Computed values

GGA-PBEsol predicts that ZnTh₂HfP₂N₈ (C2) has a calculated band gap of 2.3 eV.
When Li2Si2O5 (phase not stated) is measured, the formation enthalpy is -586.8 kcal/mol (single crystal, 298 K). r²SCAN gives Li₂Si₂O₅ (I222) an energy of formation of -2.8 eV/atom.
rev-vdW-DF2 gives La₂GeI₂ (R-3m) a density of 5.41 g/cm³ and an energy above competing phases of -10 meV/atom.
In experiments on CaSn3 (Pm-3m), the density is 6.01 g/cm³ (273 K). r²SCAN predicts that CaSn3 (Pm-3m) has a density of 6.18 g/cm³, an energy above competing phases of 53 meV/atom, a cohesive energy of 3.32 eV/atom and a states at Fermi level of 0.24 per eV per atom.
r²SCAN gives Nb₁₂SnGeSb₂ (Fm-3) a net moment of 0.0 μB/atom.
r²SCAN+rVV10 gives the (0001) face of CsLuTe₂ (P-3m1) a surface energy of 0.5 J/m2.
r²SCAN predicts that A15 V3Ge (Pm-3n) has a shear modulus of 66 GPa.
GGA-PBEsol gives Na3As-type Na₃Sb an elastic constant C13 of 4.69 GPa, an elastic constant C33 of 48.10 GPa, an elastic constant C44 of 8.63 GPa, a Poisson's ratio (Hill average) of 0.243, a longitudinal speed of sound in a polycrystal of 3.701 km/s and a transverse speed of sound in a polycrystal of 2.157 km/s.
r²SCAN gives PbTiO₃ (P4mm) (under 4 GPa pressure) a calculated smallest direct gap of 2.240 eV.
r²SCAN predicts that Gd2Pt8P (Amm2) (remark: the magnetic order is undecided) has a largest atomic moment of 7.02 μB, a magnetisation of 0.83 T, a size of the spin polarisation at Fermi level of 4 % and a lead of parallel spins over the best other order of 1 meV per magnetic atom.
r²SCAN+rVV10 gives In3AsSe3 (P63mc) a density of 5.39 g/cm³, an energy above competing phases of 18 meV/atom and a cohesive energy of 3.30 eV/atom.
r²SCAN+U gives NaYFe₂O₆ (Pmn2₁) a density of 5.05 g/cm³, an energy above competing phases of 57 meV/atom and a states at Fermi level of 0.02 per eV per atom.
r²SCAN+rVV10 gives KPS₃ (R3m) a net moment of 0.0 μB/atom.
r²SCAN gives MnB₄O₇ (F-43m) a density of 3.37 g/cm³ and a cohesive energy of 6.27 eV/atom.
r²SCAN+rVV10 predicts that CsScBr₃ (P6₃/mmc) has a width of the clear window above the lowest plasmon of 3.50 eV, a width of the hyperbolic range of photon energy of 1.09 eV, a chroma C* of 4, a lightness L* of 31, a redness a* of 0.00 and a yellowness b* of -4.
VASP (PBE) gives Au on Pd(100) (strain −2%, substrate temperature 320 K, deposition rate 0.15 ML/s) a descent barrier of 0.488 eV, a log10 of the islands per cm² of 12.67, a seed left bare at 1 ML of 5.21 % and an atoms swapped into the seed of 0.0 %.
r²SCAN gives Rh2CuIn (Fm-3m) a density of 10.89 g/cm³, a cohesive energy of 4.51 eV/atom and a states at Fermi level of 0.75 per eV per atom.
PET-OMat-S (machine-learned potential) gives Si₃NbN₄ (Pm-3m) (remark: without LO-TO splitting) a top optical phonon of 482 cm-1.
r²SCAN predicts that K2SnF6 (P-3m1) has a static permittivity of 7.
r²SCAN+U gives FeCrSiO₅ (C2/c) a density of 4.06 g/cm³.
r²SCAN predicts that K₂Pb₂O₃ (R-3m) has an electronic permittivity of 4.46, a lowest optical vibration of -116 cm⁻¹ and a highest vibration at Γ, with the longitudinal shift of 695 cm⁻¹.
GGA-PBEsol gives dolomite-type CdMgC2O6 (R-3) a calculated band gap of 3.7 eV.
r²SCAN, of the electrons alone, at long wavelengths predicts that defect chalcopyrite HgGa2Se4 (I-4) has a refractive index of 2.744 and a birefringence of 0.062.
r²SCAN+D4 predicts that Sb2PoTe2 (R-3m) has an energy of formation of -0.1 eV/atom.
r²SCAN gives LiB (P63/mmc) a volume of 11 Å³/atom.
r²SCAN gives LiPd₂AlO₆ (C2/m) a density of 5.13 g/cm³ and a cohesive energy of 4.48 eV/atom.
r²SCAN, for the best-conducting or the mean polarisation predicts that SrCu2As2 (I4/mmm) has an energy of the lowest plasmon for the best-conducting or the mean polarisation of 14.64 eV.
r²SCAN+rVV10 predicts that CsHBrCl (Ima2) has an energy of formation of -1.4 eV/atom.
r²SCAN+rVV10 gives PbSi₅C₆ (Pm) a calculated widest gap near the Fermi level of 0.942 eV and a calculated gap between filled and empty levels of 0.942 eV.
r²SCAN predicts that ZnMnTe2 (P-4m2) has a net moment of 0.0 μB/atom.
a learned potential, harmonic, on a structure that the potential relaxed and DFT didn't gives Cs3BiO4 (Pmn21) a lowest optical phonon at Γ (negative if imaginary) by a learned potential of -16 cm⁻¹, a lowest phonon among the waves that double the cell (negative if imaginary) by a learned potential of -26 cm⁻¹, a most imaginary phonon (negative, or 0 if there is none) by a learned potential of -26 cm⁻¹ and a top of the phonon spectrum by a learned potential of 656 cm⁻¹.
When CaCu5 (P6/mmm) is measured, a = 5.1, c = 4.1 Å (CaCu5 type). GGA-PBEsol predicts that CaCu₅ (P6/mmm) has a lattice constant a of 5.021 Å, a lattice constant c of 3.981 Å, a density of 6.836 g/cm³ and a mean distance to the nearest neighbour of 2.535 Å.